Simulation summary

formula & symmetry & case & theory & remark & result \\
\hline
ZnNiCr4S8 & F-43m & - & r2SCAN and HSE06 & - & largest longitudinal e 0.24 C/m²; largest longitudinal d 2.8 pC/N; largest shear d 4.8 pC/N; size of hydrostatic d 0.0 pC/N; largest longitudinal g 27.2 mV m/N; largest thickness coupling k2 0.4 % \\
BaF₈InNa₂ & P2/m & - & r²SCAN & - & hole mass (along b) 12 m_e; hole mass (at 14° from the normal to the bc plane) 13 m_e; hole mass (at 14° from c) 33 m_e \\
FeGa₅Lu & P4/mmm & - & HSE06 & - & density of states within about 0.2 eV of the Fermi level 0.289 states/eV per atom \\
O₆V₂Zr & Cm & - & r2SCAN+U & - & density 4.72 g/cm³; energy above competing phases 63 meV/atom \\
Bi₂S₆Sr₅Te₂ & P3̄m1 & - & r2SCAN + spin-orbit coupling & The undoped crystal's own electrons and holes change the coefficient by 10 μV/K or more up to 10¹⁸ per cm³ at 600 K and up to 10¹⁹ at 900 K, and the second set's often at heavier doping and lower temperature too. Those values, of which some even have their sign reversed, hang on the gap, and on giving electrons and holes the same relaxation time. r2SCAN usually makes a gap too narrow. HSE06 gives these bands a gap of 0.61 eV & undoped Seebeck coefficient with scattering by density of states (300 K) -726 μV/K; undoped Seebeck coefficient with scattering by density of states (600 K) -405 μV/K; undoped Seebeck coefficient with scattering by density of states (900 K) -280 μV/K \\
CsK2AlAs2 & Ibam & - & r2SCAN+rVV10 & - & mean Bader charge (Cs) 0.66 e; mean Bader charge (K) 0.75 e; mean Bader charge (Al) 1.89 e; mean Bader charge (As) -2.02 e \\
Fm-3m PbF2(110) on P3221 SiO2(01-11) & - & - & r2SCAN+rVV10 with HSE06 band edges & - & valence offset (film less substrate) 0.988 eV; conduction offset (film less substrate) -1.45 eV \\
rocksalt SYb & - & - & HSE06+D3 & - & electronic permittivity 7.24 \\
Cl₉Cs₅Nb₂S₄ & Immm & n-type conduction & HSE06 + spin-orbit coupling & The electrons are so heavy that they may hop rather than move in bands, which the calculation assumes & Seebeck coefficient at 900 K (doping 1e+18 per cm³) -736 μV/K; Seebeck coefficient at 900 K (doping 1e+19 per cm³) -538 μV/K; Seebeck coefficient at 900 K (doping 1e+20 per cm³) -338 μV/K; Seebeck coefficient at 900 K (doping 1e+21 per cm³) -125 μV/K \\
LiFeN & Pnma & - & r²SCAN & - & mean Bader charge (Li) 0.87 e; mean Bader charge (Fe) 0.82 e; mean Bader charge (N) -1.69 e \\
PPt₃Y & P4mm & - & PBEsol & - & theoretical band gap 0.00 eV \\
RbS₄Sm & P4/nbm & - & r2SCAN+rVV10 & - & electron mass (in the ab plane) 0.43 m_e; electron mass (along c) 3.6 m_e \\
Br₃CsZn & Pnma & - & r2SCAN+rVV10 & - & density 4.37 g/cm³; energy above competing phases -7 meV/atom; cohesive energy 2.85 eV/atom \\
ordered Ga₀.₇₅Al₀.₂₅P & I4̄2m & - & r²SCAN & - & thermal expansion at 300 K (a) 5.0 ppm/K; thermal expansion at 300 K (b) 5.0 ppm/K; thermal expansion at 300 K (c) 4.6 ppm/K \\
Ge₂Pt & Pnnm & - & r²SCAN & - & net magnetic moment 0.00 μB/atom \\
Br₆PuRb & C2/m & - & r2SCAN+rVV10 & - & mean electron effective mass 4.60 m_e \\
ordered Sc₀.₇₅In₀.₂₅N & I4/mmm & at 1.5 GPa & PET-OMat-S (machine-learned potential) & - & lowest optical phonon at the zone centre (negative if imaginary) 172.3 cm⁻¹; mean lattice thermal conductivity at 300 K 14.69 W/(m K); lattice thermal conductivity across the c axis at 300 K 15.42 W/(m K); lattice thermal conductivity along the c axis at 300 K 13.23 W/(m K); mean lattice thermal conductivity at 300 K with a single isotope of each element 14.71 W/(m K) \\
CsGdSe₂TeZn & Cmcm & - & r2SCAN+rVV10 & - & hole mass (along a) 0.22 m_e; hole mass (along c) 1.1 m_e; hole mass (along b) 4.5 m_e \\
MoNb₂O₈ & P1 & molybdenum self-interstitial (Moᵢ) & r2SCAN with HSE06 band edges & further charges may be stable & transition level above valence band (+6/+5) 1.69 eV; transition level below conduction band (+6/+5) 1.60 eV; transition level above valence band (+4/+3) 2.83 eV \\
Cl₅Cs₂In₂ & Imma & - & r2SCAN+rVV10 & - & electrons per atom (filled shells, Cs 5p) 6.0; band centre from the Fermi level (filled shells, Cs 5p) -9.69 eV; electrons per atom (filled shells, In 5s) 1.5; band centre from the Fermi level (filled shells, In 5s) -4.49 eV; electrons per atom (filled shells, In 5p) 1.0; electrons per atom (filled shells, Cl 3p) 5.5 \\
cubic ITl & - & - & r2SCAN+rVV10 & - & mean Bader charge (Tl) 0.61 e; mean Bader charge (I) -0.61 e \\
F₆KP & R3̄ & holes & r2SCAN + spin-orbit coupling & The holes are so heavy that they may hop rather than move in bands, which the calculation assumes & highest power factor over relaxation time (300 K) 8.0 ×10¹⁰ W/(m K² s); highest power factor over relaxation time (600 K) 10 ×10¹⁰ W/(m K² s); highest power factor over relaxation time (900 K) 9.3 ×10¹⁰ W/(m K² s) \\
Cu2CoSiO5 & C2/m & (11-1) surface, ending in half a plane of Cu over Cu and O, from the bulk band edges & HSE06 & - & surface electron affinity 3.63 eV \\
AgCu₂F₈Ru & P1̄ & - & r²SCAN & - & elastic constant (C45) -2.7 GPa; elastic constant (C46) -10.8 GPa; elastic constant (C56) -5.2 GPa \\
Hf3N4 & Pnma & - & r²SCAN & - & nearest neighbours (Hf–N) 2.08 Å \\
Au₂SbSr₂ & Immm & - & r2SCAN+rVV10 & - & shear modulus 18.8 GPa; Young's modulus 50.7 GPa; Poisson ratio 0.35; density 8.49 g/cm³; hydrostatic bulk modulus 54.8 GPa; universal anisotropy index 0.85 \\
BaHgO₈Se₂ & R3̄ & - & r²SCAN & - & formation energy -1.21 eV/atom \\
Cs2TiI3Cl3 & Fmm2 & - & r2SCAN+rVV10 & - & theoretical smallest direct gap 1.159 eV \\
Ga₂PdZr & Pnma & - & r²SCAN & - & nearest neighbours (Pd–Ga) 2.54 Å; nearest neighbours (Zr–Ga) 2.85 Å \\
Ta3WMn4 & Pmmm & - & r²SCAN & - & plasma frequency 4.25 eV; rms Fermi velocity 5.59 ×10⁵ m/s; resistivity times mean free path 15.5 ×10⁻¹⁶ Ω m²; lowest plasma frequency 3.63 eV; highest plasma frequency 4.60 eV; resistivity times mean free path along best axis 13.2 ×10⁻¹⁶ Ω m² \\
Bi₂IrTe₅ & C2/m & - & r2SCAN+rVV10 & - & volume 30.6 Å³/atom \\
CuEuP₂Pd & I4̄m2 & - & r²SCAN & - & mean Bader basin volume (Eu) 17.6 Å³; mean Bader basin volume (Pd) 17.1 Å³; mean Bader basin volume (Cu) 12.3 Å³; mean Bader basin volume (P) 17.8 Å³ \\